[r²SCAN+U] Cs2V4O9 (space group P4_2/m, No. 84): CV,m at 50 K = 75 J/(mol K), CV,m at 100 K = 141 J/(mol K), CV,m at 200 K = 231 J/(mol K), CV,m at 298 K = 282 J/(mol K), CV,m at 600 K = 342 J/(mol K), CV,m at 1000 K = 362 J/(mol K)